| formula | symmetry | case | functional | result |
|---|---|---|---|---|
| BiIn2Pd8 | No. 12 | - | r2SCAN meta-GGA | D(EF) 0.47 per eV per atom |
| Ge4La2MgPd3 | No. 115 | - | r2SCAN meta-GGA | CIE L* 74; CIELAB a* 0.00; color parameter b* 3; C* 3 |
| Ge3Si13 | P1 | - | HSE06 with spin–orbit coupling | undoped Seebeck coefficient at 600 K in the density-of-states scattering model 59 uV/K; undoped Seebeck coefficient at 900 K in the density-of-states scattering model 55 uV/K |
| RhSc2Zn | No. 225 | (110) surface plane, 11.5 Å film | r2SCAN+rVV10 | WF 3.8 eV |